Calculations on Cl on O's site in BaCa(CO3)2 in P321 (site 6g at 0.18 0.65 0.18) with r2SCAN with HSE06 band edges yield a transition level ε(−/+) measured from the VBM of 3.10 eV and a transition level ε(−/+) measured down from the CBM of 3.00 eV.
Calculations on Ti2MgZnGa2 in P-3m1 (2:2 superlattice) with PBEsol yield a formation energy of -0.3 eV/atom.
With r2SCAN+rVV10, we obtain for C6H6NO6PZn in P21/m a computed band gap of 2.7 eV.
With r2SCAN+rVV10, we obtain for Cu2Mn2WTe6 in P-421m an atomic volume of 28 Å3/atom.
With r2SCAN+D4, we obtain for HfI2 in P63/mmc a computed band gap of 0.6 eV.
With r2SCAN+U, we obtain for Ni(VO)2(PO4)2 in P21/c an incompressibility of 109 GPa.
Calculations on BaSrBi10 in C2/m with r²SCAN (remark: doubtful: it relaxed to a cell whose proportions differ from the given one's by over 8%) yield a computed band gap of 0.0 eV.
With HSE06, we obtain for Zr3Pd3GeSi2 in Imm2 a computed band gap of 1.0 eV.
With HSE06, we obtain for the (101) surface of BaCaV2O7 in Pnma (ending in 2 O over Ca, from the bulk band edges) a surface ionization potential of 8.0 eV.
Calculations on Ca3AuSb in P21/m with r2SCAN+rVV10 yield a formation energy of -0.9 eV/atom.
With r2SCAN+rVV10, we obtain for SrAs2 in P21/m an interband ε2 at 3 eV of 11 and an interband ε2 at 5 eV of 9.8.
Calculations on defect chalcopyrite ZnGa2Te4 in I-4 with DD-r2SCANH with spin-orbit coupling yield a computed band gap of 1.7 eV. Experiment gives it a band gap of 1.35 eV (defect chalcopyrite, 298 K, structure uncertain).
Calculations on KCuZrTe2S in Cmcm with r2SCAN+rVV10 yield a computed band gap of 0.0 eV.
With r2SCAN with HSE06 band edges, we obtain for an Al_Ge center in stannite Cu2HgGeS4 in I-42m (under the most favorable growth conditions for the defect) a formation energy (EF = Eg/2) of 0.45 eV.
With r²SCAN, we obtain for VCoSi in F-43m (600 K) a wavenumber below which vibrational modes carry 50% of the heat current of 161 cm^-1 and a wavenumber below which vibrational modes carry 90% of the heat current of 282 cm^-1.
With PBEsol, we obtain for ScInN2 in Pmmn (-3% uniaxial strain along [001]) an atomic volume of 12 Å3/atom.